Simulation summary

Formula & Space group & Functional & Result & lab value \\
\hline
FeNi$_{6}$Pd & P4/mmm, no. 123 & r2SCAN & modulus of elasticity in shear 94.8 GPa; Young's modulus (Y) 247 GPa; Poisson ratio 0.30; ρ$_{calc}$ 9.47 g/cm^3; bulk modulus B 209 GPa; universal anisotropic index 0.83 & - \\
TiV$_{8}$Mo$_{3}$ & P3m1, no. 156 & r2SCAN & modulus of elasticity in shear 72.1 GPa; Young's modulus (Y) 194 GPa; Poisson ratio 0.35; ρ$_{calc}$ 7.22 g/cm^3; bulk modulus B 208 GPa; universal anisotropic index 0.08 & - \\
SrEuZn2O2S2 & P3m1 & r2SCAN & modulus of elasticity in shear 31.5 GPa; Young's modulus (Y) 82.3 GPa; Poisson ratio 0.30; ρ$_{calc}$ 5.12 g/cm^3; bulk modulus B 69.4 GPa; universal anisotropic index 0.11 & - \\
Ta2PtSe2S4 & C2/m & r2SCAN+rVV10 & modulus of elasticity in shear 24.5 GPa; Young's modulus (Y) 62.3 GPa; Poisson ratio 0.27; ρ$_{calc}$ 7.52 g/cm^3; bulk modulus B 32.2 GPa; universal anisotropic index 5.3 & - \\
La$_{2}$Pt$_{3}$AgGa$_{4}$ & P$\bar{4}$m2, no. 115 & r2SCAN & modulus of elasticity in shear 24.0 GPa; Young's modulus (Y) 67.5 GPa; Poisson ratio 0.40; ρ$_{calc}$ 10.4 g/cm^3; bulk modulus B 117 GPa; universal anisotropic index 2.2 & - \\
InGaTeSe & P3m1, no. 156 & r2SCAN+rVV10 & modulus of elasticity in shear 14.8 GPa; Young's modulus (Y) 37.4 GPa; Poisson ratio 0.26; ρ$_{calc}$ 5.43 g/cm^3; bulk modulus B 23.0 GPa; universal anisotropic index 2.1 & - \\
MgZrZn$_{4}$ & P6/mmm, no. 191 & r2SCAN & modulus of elasticity in shear 52.0 GPa; Young's modulus (Y) 128 GPa; Poisson ratio 0.23; ρ$_{calc}$ 6.22 g/cm^3; bulk modulus B 78.1 GPa; universal anisotropic index 0.87 & - \\
Rb2PtBrCl3 & Amm2 & r2SCAN+rVV10 & modulus of elasticity in shear 9.0 GPa; Young's modulus (Y) 22.4 GPa; Poisson ratio 0.25; ρ$_{calc}$ 4.07 g/cm^3; bulk modulus B 15.1 GPa; universal anisotropic index 0.26 & - \\
Mn$_{3}$Fe$_{2}$Ge$_{3}$O$_{12}$ garnet & - & r2SCAN+U & modulus of elasticity in shear 58.2 GPa; Young's modulus (Y) 154 GPa; Poisson ratio 0.32; ρ$_{calc}$ 5.14 g/cm^3; bulk modulus B 145 GPa; universal anisotropic index 0.02 & - \\
Gd$_{6}$FeBi$_{2}$ & P$\bar{6}$2m, no. 189 & r2SCAN+rVV10 & modulus of elasticity in shear 30.6 GPa; Young's modulus (Y) 78.0 GPa; Poisson ratio 0.28; ρ$_{calc}$ 9.15 g/cm^3; bulk modulus B 57.7 GPa; universal anisotropic index 0.11 & - \\
HfMoMn & Imma, no. 74 & r2SCAN & modulus of elasticity in shear 73.1 GPa; Young's modulus (Y) 191 GPa; Poisson ratio 0.31; ρ$_{calc}$ 11.1 g/cm^3; bulk modulus B 162 GPa; universal anisotropic index 0.24 & - \\
Sc$_{4}$Cu$_{2}$AgZn & R$\bar{3}$m, no. 166 & r2SCAN & modulus of elasticity in shear 41.1 GPa; Young's modulus (Y) 107 GPa; Poisson ratio 0.30; ρ$_{calc}$ 5.50 g/cm^3; bulk modulus B 90.0 GPa; universal anisotropic index 0.58 & - \\
Bi$_{3}$Ni$_{18}$AsS$_{16}$ & I4/mmm, no. 139 & r2SCAN & modulus of elasticity in shear 52.5 GPa; Young's modulus (Y) 138 GPa; Poisson ratio 0.32; ρ$_{calc}$ 6.73 g/cm^3; bulk modulus B 127 GPa; universal anisotropic index 0.20 & density = 6.35 g/cm³ (arsenohauchecornite, tetragonal, directly measured, natural mineral) \\
EuTaO4 & P2/c & r2SCAN & modulus of elasticity in shear 72.8 GPa; Young's modulus (Y) 189 GPa; Poisson ratio 0.29; ρ$_{calc}$ 8.65 g/cm^3; bulk modulus B 149 GPa; universal anisotropic index 0.24 & - \\
SrMgAuSi$_{2}$ & I$\bar{4}$m2, no. 119 & r2SCAN & modulus of elasticity in shear 52.0 GPa; Young's modulus (Y) 127 GPa; Poisson ratio 0.22; ρ$_{calc}$ 5.92 g/cm^3; bulk modulus B 74.2 GPa; universal anisotropic index 0.14 & - \\
Na$_{3}$Sn$_{2}$ClF$_{6}$ & R$\bar{3}$c, no. 167 & r2SCAN & modulus of elasticity in shear 11.6 GPa; Young's modulus (Y) 29.7 GPa; Poisson ratio 0.29; ρ$_{calc}$ 3.73 g/cm^3; bulk modulus B 22.7 GPa; universal anisotropic index 0.17 & - \\
HfZr$_{2}$C$_{2}$ & C2/c, no. 15 & r2SCAN & modulus of elasticity in shear 117 GPa; Young's modulus (Y) 285 GPa & - \\
Ti$_{4}$CO$_{5}$ & C2, no. 5 & r2SCAN & modulus of elasticity in shear 94 GPa; Young's modulus (Y) 245 GPa & - \\
LaAu$_{3}$ & P6$_{3}$/mmc, no. 194 & r2SCAN & modulus of elasticity in shear 24 GPa; Young's modulus (Y) 65 GPa & - \\
Ca3CrTa3N8 & R-3m & r2SCAN & modulus of elasticity in shear 133 GPa; Young's modulus (Y) 322 GPa; Poisson ratio 0.21; ρ$_{calc}$ 7.36 g/cm^3; bulk modulus B 184 GPa; universal anisotropic index 0.30 & - \\
ZrNbIn2 & P4/mmm & r2SCAN & modulus of elasticity in shear 54.8 GPa; Young's modulus (Y) 142 GPa; Poisson ratio 0.30; ρ$_{calc}$ 8.34 g/cm^3; bulk modulus B 117 GPa; universal anisotropic index 2.1 & - \\
Pd$_{6}$PbTe & Fm$\bar{3}$m, no. 225 & r2SCAN & modulus of elasticity in shear 37 GPa; Young's modulus (Y) 101 GPa & - \\
Li2BeSiO4 & Pc & r2SCAN & modulus of elasticity in shear 79.2 GPa; Young's modulus (Y) 193 GPa; Poisson ratio 0.22; ρ$_{calc}$ 2.72 g/cm^3; bulk modulus B 116 GPa; universal anisotropic index 0.21 & density = 2.69 g/cm³ (liberite, from X-ray cell) \\
MgBe$_{10}$C$_{4}$N$_{2}$ & R$\bar{3}$m, no. 166 & r2SCAN & modulus of elasticity in shear 215 GPa; Young's modulus (Y) 475 GPa & - \\
TiW7 & Im-3m & r2SCAN & modulus of elasticity in shear 133 GPa; Young's modulus (Y) 347 GPa & - \\
MnPt$_{8}$ & I4/mmm, no. 139 & r2SCAN & modulus of elasticity in shear 83.9 GPa; Young's modulus (Y) 226 GPa; Poisson ratio 0.35; ρ$_{calc}$ 19.7 g/cm^3; bulk modulus B 251 GPa; universal anisotropic index 0.43 & - \\
Mn$_{7}$Fe & Fm$\bar{3}$m, no. 225 & r2SCAN & modulus of elasticity in shear 70 GPa & - \\
CaCuZn & Pnma & r2SCAN & modulus of elasticity in shear 20.1 GPa; Young's modulus (Y) 53.8 GPa; Poisson ratio 0.34; ρ$_{calc}$ 4.83 g/cm^3; bulk modulus B 56.2 GPa; universal anisotropic index 0.97 & - \\
PdPt$_{6}$Zn & P4/mmm, no. 123 & r2SCAN & modulus of elasticity in shear 70.8 GPa; Young's modulus (Y) 194 GPa; Poisson ratio 0.37; ρ$_{calc}$ 18.6 g/cm^3; bulk modulus B 243 GPa; universal anisotropic index 0.49 & - \\
HgCr$_{2}$O$_{7}$ & P3$_{2}$, no. 145 & r2SCAN+rVV10 & modulus of elasticity in shear 15.0 GPa; Young's modulus (Y) 39.9 GPa; Poisson ratio 0.33; ρ$_{calc}$ 5.05 g/cm^3; bulk modulus B 32.9 GPa; universal anisotropic index 5.7 & - \\
Co2In3 & C2/m & r2SCAN & modulus of elasticity in shear 45 GPa; Young's modulus (Y) 114 GPa & - \\
SmZnSn & P63/mmc & r2SCAN & modulus of elasticity in shear 49.3 GPa; Young's modulus (Y) 119 GPa; Poisson ratio 0.21; ρ$_{calc}$ 7.72 g/cm^3; bulk modulus B 66.8 GPa; universal anisotropic index 0.50 & - \\